First-principles data

Zn3Pb [Pm-3m] / MACE-MPA-0 (machine-learned potential) / unit cell volume (Z = 1) 81.06 Å³
FeCoB<sub>2</sub> (iron cobalt boride) [I-4m2] / MACE-MPA-0 (machine-learned potential) / unit cell volume 124.8 Å³ / number of formula units Z 4 / volume per atom 7.802 Å³
HfCo<sub>2</sub>B<sub>2</sub> (hafnium cobalt boride) [I4/mmm] / r2SCAN / unit cell volume (Z = 2) 100.1 Å³ / volume per atom 10.01 Å³
Os<sub>3</sub>GaSiP [P2<sub>1</sub>2<sub>1</sub>2<sub>1</sub>] / r2SCAN / unit cell volume 334.6 Å³ / number of formula units Z 4
Ba<sub>2</sub>ZnI<sub>2</sub>Cl<sub>4</sub> [Fmm2] / r2SCAN+rVV10 / unit cell volume 1150 Å³ / number of atoms in the cell 36
Ta<sub>4</sub>C<sub>2</sub>SbAs [P-6m2] / r2SCAN / unit cell volume (8 atoms) 119.8 Å³
Hf-Zn-Al compound Hf<sub>2</sub>ZnAl<sub>5</sub> [Pbam] / r2SCAN / unit cell volume (16 atoms) 264.2 Å³
WTiZr2S8 [C2/m] / HSE06 / unit cell volume (24 atoms) 505.6 Å³
Hf-Ti-Zn compound HfTi<sub>3</sub>Zn<sub>4</sub> [I4/mmm] / r2SCAN / unit cell volume 254.3 Å³ / number of formula units Z 2 / volume per atom 15.89 Å³
K2Mg2SbBi [Pmma] / HSE06 / unit cell volume (Z = 2) 394.5 Å³
CaNbN2 [R-3m] / r2SCAN / unit cell volume (hexagonal axes) 145.1 Å³ / number of atoms in the cell 12
Ac<sub>4</sub>BiTe<sub>3</sub> (actinium bismuth telluride) [I4/mmm] / r2SCAN+rVV10 / unit cell volume (Z = 2) 607.0 Å³
NbO (niobium oxide) [Fm-3m] / r2SCAN / unit cell volume 90.56 Å³ / number of formula units Z 4
TiSnO<sub>4</sub> (titanium tin oxide) [I-4m2] / rigid-ion Morse (force field) / unit cell volume 147.8 Å³ / number of formula units Z 2
Ir<sub>7</sub>Zn<sub>5</sub>B<sub>3</sub> (iridium zinc boride) [Pmma] / r2SCAN / unit cell volume (Z = 2) 373.2 Å³
RbAu<sub>2</sub>PSe<sub>4</sub> [I222] / rev-vdW-DF2 / unit cell volume 463.6 Å³ / number of formula units Z 2